Simulation summary

Within vdW-DF3-opt2, ZrCo2Sb2 (space group P-3m1) is found to have a unit cell volume (Z = 1) of 91.16 Å³.
tetragonal PtCuAl4 (space group I422) was studied in GGA-PBEsol, where its unit cell volume (Z = 2) equals 183.9 Å³.
tetragonal BaInAu2Zn (space group I-4m2) was studied in GGA-PBEsol, where its unit cell volume equals 238.7 Å³ and its number of atoms in the cell equals 10.
Within PBE+U, hexagonal Tl6MnO4 (space group P6_3mc) is found to have a unit cell volume of 627.9 Å³ and a number of formula units Z of 2.
RbSrCaO6I (space group R3) was studied in r²SCAN, where its unit cell volume (hexagonal axes) equals 484.8 Å³ and its number of formula units Z equals 3.
orthorhombic Zr3TiSe8 (space group Amm2) was studied in SevenNet-0 (machine-learned potential), where its unit cell volume equals 731.5 Å³ and its number of formula units Z equals 2.
Within GGA-PBE, hexagonal MgAu2Al (space group P6_3/mmc) is found to have a unit cell volume (Z = 2) of 146.9 Å³ and a volume per atom of 18.36 Å³.
trigonal MnFeGe (space group P-3m1) was studied in r²SCAN, where its unit cell volume equals 78.72 Å³ and its number of atoms in the cell equals 6.
Within LDA, tetragonal K2InGaSe4 (space group I-42m) is found to have a unit cell volume of 406.2 Å³ and a number of atoms in the cell of 16.
monoclinic BeGa2Te2 (space group Cm) was studied in r2SCAN+rVV10, where its unit cell volume (Z = 32) equals 4019 Å³ and its volume per atom equals 25.12 Å³.
cubic PtCu2Al (space group F-43m) was studied in GGA-PBEsol, where its unit cell volume (16 atoms) equals 207.4 Å³.
monoclinic HfTiN2 (space group C2/m) was studied in r²SCAN, where its unit cell volume equals 254.8 Å³ and its number of formula units Z equals 6.
rhombohedral PdCrO2 (space group R-3m) was studied in r2SCAN+U, where its unit cell volume (hexagonal axes) equals 134.9 Å³ and its number of formula units Z equals 3.
Within MACE-MPA-0 (machine-learned potential), tetragonal cobalt hexafluorozirconate (space group I4/m) is found to have a unit cell volume of 260.9 Å³, a number of formula units Z of 2 and a volume per atom of 16.31 Å³.
monoclinic V2Rh (space group C2/m) was studied in PET-OMAD-S (machine-learned potential), where its unit cell volume equals 157.4 Å³ and its number of atoms in the cell equals 12.
zinc blende gallium antimonide was studied in PBE+D3, where its unit cell volume (Z = 4) equals 236.9 Å³.
β-quartz germanium dioxide (space group P6_222) was studied in r2SCAN+D3(BJ), where its unit cell volume (Z = 3) equals 146.1 Å³ and its volume per atom equals 16.23 Å³.
Within r2SCAN+D3(BJ), triclinic Bi6Se4S2Te3 (space group P-1) is found to have a unit cell volume of 454.1 Å³, a number of formula units Z of 1 and a volume per atom of 30.27 Å³.
Mg2HfSn3I14 (space group P1) was studied in HSE06, where its unit cell volume (20 atoms) equals 903.0 Å³.
Ta2AlC MAX phase (space group P63/mmc) was studied in optB88-vdW, where its unit cell volume (Z = 2) equals 115.5 Å³.
orthorhombic ZrNiAs (space group Pnma) was studied in r²SCAN, where its unit cell volume (Z = 4) equals 183.7 Å³ and its volume per atom equals 15.31 Å³.
Mg3Zn5Te8 (space group Pm) was studied in GGA-PBEsol, where its unit cell volume (16 atoms) equals 479.1 Å³.
cubic TaFe4Cu (space group F-43m) was studied in r²SCAN, where its unit cell volume equals 300.7 Å³ and its number of atoms in the cell equals 24.
LuAu2 (space group I4/mmm) was studied in revPBE, where its unit cell volume equals 124.7 Å³ and its number of formula units Z equals 2.